Computed values

crystal; symmetry; system; method; result
Ag₂HgSe₃SiTe; Cm; antimony incorporated on the selenium sublattice (SbSe) (site 2 of 2), on 1 of 12 sublattice sites; PBEsol; electronic density of states near the Fermi level (within about 0.4 eV) 0.200 states/eV per atom
I₂Te₂Th; C2/m; -; r2SCAN+rVV10; "per-axis rms displacement of Th atoms from equilibrium at 298 K 0.118 Å; per-axis rms displacement of Te atoms from equilibrium at 298 K 0.151 Å; per-axis rms displacement of I atoms from equilibrium at 298 K 0.147 Å"